First-principles data

We ran r2SCAN meta-GGA on Hf6CoIn2 in No. 189 and found that its energy above hull is 0.0 meV/atom, its cohesive energy is 5.55 eV/atom, its states at Fermi level is 1.00 per eV per atom, its unenhanced Sommerfeld coefficient is 21.15 mJ/(mol K²), its density is 12.09 g/cm³ and its formation energy with spin-orbit coupling is -0.253 eV/atom.
We ran r2SCAN meta-GGA on Mg2CdOsO6 in No. 146 and found that its energy above hull is 36 meV/atom, its cohesive energy is 4.83 eV/atom, its states at Fermi level is 0.29 per eV per atom, its unenhanced Sommerfeld coefficient is 6.9 mJ/(mol K²), its density is 6.60 g/cm³ and its formation energy with spin-orbit coupling is -1.866 eV/atom.
We ran r2SCAN meta-GGA on Sr5AgZn4 in No. 123 and found that its energy above hull is 44 meV/atom, its cohesive energy is 1.95 eV/atom, its states at Fermi level is 0.71 per eV per atom, its unenhanced Sommerfeld coefficient is 16.8 mJ/(mol K²) and its density is 4.56 g/cm³.
When Ac5NpN6 in C2/m is calculated with r2SCAN meta-GGA, the energy above hull is 14 meV/atom, the cohesive energy is 5.55 eV/atom, the states at Fermi level is 0.27 per eV per atom, the unenhanced Sommerfeld coefficient is 7.6 mJ/(mol K²), the density is 10.25 g/cm³ and the formation energy with spin-orbit coupling is -1.330 eV/atom.
We ran r2SCAN meta-GGA on Nb3Co8Al in R3m and found that its energy above hull is 83 meV/atom, its cohesive energy is 5.17 eV/atom, its states at Fermi level is 1.00 per eV per atom, its unenhanced Sommerfeld coefficient is 28.2 mJ/(mol K²) and its density is 8.43 g/cm³.
We ran r2SCAN meta-GGA on HfRu2IrB in No. 123 and found that its energy above hull is 4 meV/atom, its cohesive energy is 7.11 eV/atom, its states at Fermi level is 0.26 per eV per atom, its unenhanced Sommerfeld coefficient is 3.10 mJ/(mol K²), its density is 14.09 g/cm³ and its formation energy with spin-orbit coupling is -0.648 eV/atom.
We ran r2SCAN meta-GGA on Y5Cu2Al in I4/mcm and found that its energy above hull is 25 meV/atom, its cohesive energy is 4.22 eV/atom, its states at Fermi level is 1.16 per eV per atom, its unenhanced Sommerfeld coefficient is 21.84 mJ/(mol K²) and its density is 4.98 g/cm³.
When MnIn5 in No. 140 is calculated with r2SCAN meta-GGA, the energy above hull is 21 meV/atom, the cohesive energy is 2.55 eV/atom, the states at Fermi level is 0.47 per eV per atom, the unenhanced Sommerfeld coefficient is 6.66 mJ/(mol K²) and the density is 7.22 g/cm³.
We ran r2SCAN+rVV10 on Ca3Te2 in No. 166 and found that its energy above hull is 101 meV/atom, its cohesive energy is 3.77 eV/atom, its states at Fermi level is 0.25 per eV per atom, its unenhanced Sommerfeld coefficient is 2.90 mJ/(mol K²), its density is 3.48 g/cm³ and its formation energy with spin-orbit coupling is -1.433 eV/atom.
We ran r2SCAN meta-GGA on MgTi5Ir6 in No. 71 and found that its energy above hull is 31 meV/atom, its cohesive energy is 6.55 eV/atom, its states at Fermi level is 0.75 per eV per atom, its unenhanced Sommerfeld coefficient is 21.1 mJ/(mol K²), its density is 13.17 g/cm³ and its formation energy with spin-orbit coupling is -0.884 eV/atom.
When Ni3Au2Al2 in R-3m is calculated with r2SCAN meta-GGA, the energy above hull is 99 meV/atom, the cohesive energy is 4.32 eV/atom, the states at Fermi level is 0.49 per eV per atom, the unenhanced Sommerfeld coefficient is 8.19 mJ/(mol K²), the density is 10.73 g/cm³ and the formation energy with spin-orbit coupling is -0.330 eV/atom.
When Hf11Ga10 in I4/mmm is calculated with r2SCAN meta-GGA, the energy above hull is 22 meV/atom, the cohesive energy is 5.25 eV/atom, the states at Fermi level is 0.46 per eV per atom, the unenhanced Sommerfeld coefficient is 22.5 mJ/(mol K²), the density is 11.36 g/cm³ and the formation energy with spin-orbit coupling is -0.566 eV/atom.